Simulation summary

Compound  Space group  Case  Functional  Remark  Result  measured
vanadium nickel phosphide V3NiP4  Pm, #6  -  r2SCAN meta-GGA  -  plasma frequency 1.81 eV; rms band velocity at the Fermi level 2.24 ×10⁵ m/s; figure of merit ρ0λ 35.6 ×10⁻¹⁶ Ω m²; minimum plasma frequency 1.68 eV; plasma frequency along the direction where it is highest 1.98 eV; ρλ product along the best axis 31.4 ×10⁻¹⁶ Ω m²  -
Cr2Pd6Cu  Fmmm  -  r2SCAN meta-GGA  -  ρ × λ (worst axis) 17.7 ×10⁻¹⁶ Ω m²  -
AcMo2O7F  P2/c, #13  -  r2SCAN meta-GGA  -  average atomic basin volume of actinium from Bader analysis 22.5 Å3; average atomic basin volume of molybdenum from Bader analysis 9.9 Å3; average atomic basin volume of oxygen from Bader analysis 17.0 Å3; average atomic basin volume of fluorine from Bader analysis 19.2 Å3  -
Sr2CuInO3S  P4/nmm, #129  -  r2SCAN+D3(BJ)-ATM  -  me* 0.27 m0  -
platinum boride Pt2B  P21/c, #14  -  r2SCAN meta-GGA  -  average interband dielectric loss factor ε″ over the 800–2500 nm band 33  -
AgAlTe2  I-42d  -  BEEF-vdW  -  theoretical band gap 1.09 eV  band gap 2.2 eV (chalcopyrite)
Y2Ir4SnGe3  P-4m2  -  r2SCAN meta-GGA  -  theoretical band gap with SOC 0.00 eV  -
Ni2Sn3  R-3c  -  r2SCAN meta-GGA  -  nearest-neighbour Ni–Sn distance 2.54 angstrom  -
potassium iron palladium bromide KFe2PdBr8  Cm, #8  -  r2SCAN+U+rVV10  -  cell volume per atom 30.2 A^3/atom  -
cesium rubidium thallium bromide CsRbTlBr3  P21/m, #11  -  r2SCAN+rVV10  -  average atomic basin volume of cesium from Bader analysis 39.4 Å3; average atomic basin volume of rubidium from Bader analysis 29.3 Å3; average atomic basin volume of thallium from Bader analysis 35.5 Å3; average atomic basin volume of bromine from Bader analysis 44.4 Å3  -
Mo-W-Al compound MoWAl4  Cmmm, #65  -  PBEsol+DMFT  -  theoretical band gap 0.00 eV  -
magnesium aluminum selenide Mg2Al2Se5  P-3m1, #164  Se antisite on the Al site  r2SCAN+rVV10 with HSE06 band edges  further charges may be stable  no. of unpaired electrons for defect charge 0 1; no. of unpaired electrons for defect charge -1 0.00; no. of unpaired electrons for defect charge -3 0.00  -
scandium(III) selenide (Sc2Se3)  Immm, #71  -  r2SCAN meta-GGA  -  number of 3d electrons per scandium atom in filled states 1.6; number of 4p electrons per selenium atom in filled states 4.7; centroid of the occupied Se 4p PDOS (E_VBM = 0) -2.39 eV  -
amorphous Y0.9Ga0.1O1.5/4H-SiC  -  -  r2SCAN meta-GGA  a learned potential made the glass  volumetric mass density of the gate dielectric 4.953 g cm⁻³; electronic contribution to the insulator's dielectric constant 3.749  -
thallium platinum fluoride TlPtF6  R-3, #148  -  r2SCAN meta-GGA  -  Pugh ratio (K/G) 2.02; longitudinal wave speed cL 2.18 km s⁻¹; sound velocity vT (shear mode) 1.19 km s⁻¹; mean sound speed 1.33 km s⁻¹; θD 157 K; κph,min 0.40 W/(m·K)  -
ScMg  P4/nmm  -  r2SCAN meta-GGA  -  interband ε2 at 0.5 eV 51; interband ε2 at 0.75 eV 38; interband ε2 at 1 eV 32; interband ε2 at 1.25 eV 36; interband ε2 at 1.5 eV 29; interband ε2 at 2 eV 19  -
C8H7BrO2  P-1, #2  -  r2SCAN+D3(BJ)  doubtful  directional harmonic mean hole mass ⟨1/mh*⟩⁻¹ 3.416 m0  -
Y4In3Te8  C2/m  -  r2SCAN+rVV10  -  ⟨q_Bader⟩(Y) 1.84 e; ⟨q_Bader⟩(In) 0.58 e; ⟨q_Bader⟩(Te) -1.13 e  -
cesium uranium chloride Cs2UCl7  C2/c, #15  -  r2SCAN+U  -  E_above_hull 48 meV per atom; theoretical density 3.63 g cm⁻³  -
neptunium copper germanide NpCu2Ge2  I4/mmm, #139  -  r2SCAN meta-GGA  -  interband ε2 at 0.5 eV 18; interband ε2 at 0.75 eV 30; interband ε2 at 1 eV 35; interband ε2 at 1.25 eV 28; interband ε2 at 1.5 eV 26; interband ε2 at 2 eV 18  -
amorphous B67Mg33 oxynitride with 42% N  -  -  r2SCAN meta-GGA  a learned potential made the glass  static relative permittivity 7.20  -
Co-Au-Sn compound Co3AuSn2  P-3m1, #164  (10-10)-oriented surface, 14.9 Å film  r2SCAN meta-GGA  -  density of states within about 0.2 eV of the Fermi energy 0.532 states/eV per atom; spin polarisation of the electronic states near the Fermi level -36.50 %; maximum spin magnetic moment on a single atom 1.971 Bohr magnetons  -
Cr2SnGeO8  C2/m, #12  -  r2SCAN+U  -  effective mass of electrons at an angle of 12° to [101] 0.43 m0; effective mass of electrons along the crystallographic b axis 3.0 m0; effective mass of electrons at an angle of 8° to [10−1] 5.4 m0  -
HfZr2Co3Zn3In3  Imm2  -  r2SCAN meta-GGA  -  lowest optical phonon frequency at Γ (imaginary shown as negative) 49.21 cm⁻¹  -
YbGe2VO7  P1  -  HSE06 hybrid DFT  -  theoretical band gap 2.52 eV  -
cesium lithium titanium chloride CsLiTiCl6  P312, #149  -  r2SCAN+rVV10  -  highest ν_NQR(Cl) 8.46 MHz  -
iron indium tin oxide FeIn2SnO6  P1, #1  -  r2SCAN+U  -  ⟨q_Bader⟩(Fe) 1.48 e; ⟨q_Bader⟩(In) 1.96 e; ⟨q_Bader⟩(Sn) 2.52 e; ⟨q_Bader⟩(O) -1.32 e  -
SiNF  Pmn21, #31  free carriers (electrons)  r2SCAN+SOC  -  S at carrier concentration 1e+18 cm⁻³ and T = 900 K -693 μV/K; S at carrier concentration 1e+19 cm⁻³ and T = 900 K -495 μV/K; S at carrier concentration 1e+20 cm⁻³ and T = 900 K -297 μV/K; S at carrier concentration 1e+21 cm⁻³ and T = 900 K -110 μV/K  -
Ti-Ta-W compound TiTa3W4  Immm, #71  -  r2SCAN meta-GGA  -  single-crystal elastic constant C44 67.8 GPa; single-crystal elastic constant C55 74.2 GPa; single-crystal elastic constant C66 86.1 GPa  -
potassium molybdenum phosphide K6MoP4  P63mc, #186  -  r2SCAN+rVV10  -  heat of formation -0.55 eV per atom  -
AlGa3P2Sb2  C2, #5  -1% biaxial strain in the (100) plane  DFT (PBEsol)  -  strain energy per atom 1.609 meV per atom; mean in-plane stress σ∥ (positive = tensile) -1.087 GPa  -
potassium magnesium phosphide KMg4P3  R-3m, #166  -  r2SCAN+D3(BJ)  without LO-TO splitting  highest optical phonon frequency at Γ 415 cm⁻¹  -